{"formula": "MoAs2", "sg": "C2/m", "xc": "r²SCAN", "energy above the hull (EAH) [meV/atom]": 0.0, "cohesive energy of the solid [eV atom⁻¹]": 4.06, "density of states at the Fermi level [per eV per atom]": 0.32, "bare electronic specific heat coefficient γ [mJ/(mol K²)]": 2.22, "ρ_calc [g cm⁻³]": 8.02}
{"formula": "Sr3Au4Al2", "sg": "C2/m", "xc": "r²SCAN", "energy above the hull (EAH) [meV/atom]": 23, "cohesive energy of the solid [eV atom⁻¹]": 3.65, "density of states at the Fermi level [per eV per atom]": 0.57, "bare electronic specific heat coefficient γ [mJ/(mol K²)]": 12.15, "ρ_calc [g cm⁻³]": 8.17, "formation energy with SOC [eV atom⁻¹]": -0.747}
{"formula": "Zr₄Ti₂C₃S₃", "sg": "C2/c", "xc": "r²SCAN", "energy above the hull (EAH) [meV/atom]": 36, "cohesive energy of the solid [eV atom⁻¹]": 6.79, "density of states at the Fermi level [per eV per atom]": 0.20, "bare electronic specific heat coefficient γ [mJ/(mol K²)]": 5.8, "ρ_calc [g cm⁻³]": 5.63}
{"formula": "CuPtO₂", "sg": "Pmmm", "xc": "r²SCAN", "energy above the hull (EAH) [meV/atom]": 62, "cohesive energy of the solid [eV atom⁻¹]": 4.42, "density of states at the Fermi level [per eV per atom]": 0.34, "bare electronic specific heat coefficient γ [mJ/(mol K²)]": 3.24, "ρ_calc [g cm⁻³]": 10.15, "formation energy with SOC [eV atom⁻¹]": -0.611}
{"formula": "La4Co7Ge6", "sg": "Im-3m", "xc": "r²SCAN", "energy above the hull (EAH) [meV/atom]": 192, "cohesive energy of the solid [eV atom⁻¹]": 4.59, "density of states at the Fermi level [per eV per atom]": 0.45, "bare electronic specific heat coefficient γ [mJ/(mol K²)]": 18.0, "ρ_calc [g cm⁻³]": 7.61}
{"formula": "Mn14FeCo", "sg": "P4/mmm", "xc": "r²SCAN", "energy above the hull (EAH) [meV/atom]": 59, "cohesive energy of the solid [eV atom⁻¹]": 3.40, "density of states at the Fermi level [per eV per atom]": 0.62, "bare electronic specific heat coefficient γ [mJ/(mol K²)]": 23.4, "ρ_calc [g cm⁻³]": 6.67}
{"formula": "Ru6ZnGa5", "sg": "Cmmm", "xc": "r²SCAN", "energy above the hull (EAH) [meV/atom]": 34, "cohesive energy of the solid [eV atom⁻¹]": 4.71, "density of states at the Fermi level [per eV per atom]": 0.79, "bare electronic specific heat coefficient γ [mJ/(mol K²)]": 22.3, "ρ_calc [g cm⁻³]": 10.47}
{"formula": "Zr₃TlS", "sg": "Cmcm", "xc": "r²SCAN", "energy above the hull (EAH) [meV/atom]": 9, "cohesive energy of the solid [eV atom⁻¹]": 5.29, "density of states at the Fermi level [per eV per atom]": 0.65, "bare electronic specific heat coefficient γ [mJ/(mol K²)]": 7.65, "ρ_calc [g cm⁻³]": 7.98, "formation energy with SOC [eV atom⁻¹]": -0.890}